{"formula": "Rh7CuGe8", "sg": "#6", "case": "(021) surface plane", "xc": "r2SCAN meta-GGA", "remark": "on the second side of (021), next to Rh", "r2SCAN E_act for H2_ads dissociation [eV]": 0.13, "transition-state energy ETS for dissociative adsorption of H2 (r²SCAN) [eV]": -0.05, "r²SCAN co-adsorption energy of adjacent H2 fragments [eV]": -0.12}
{"formula": "InRu2O6", "sg": "#164", "case": "(0001) surface plane", "xc": "r2SCAN meta-GGA", "remark": "on (0001), nearest to In and O", "r2SCAN E_act for H2_ads dissociation [eV]": 0.46, "r²SCAN barrier height Eb for dissociative chemisorption of gaseous H2 [eV]": 0.402, "transition-state energy ETS for dissociative adsorption of H2 (r²SCAN) [eV]": 0.40}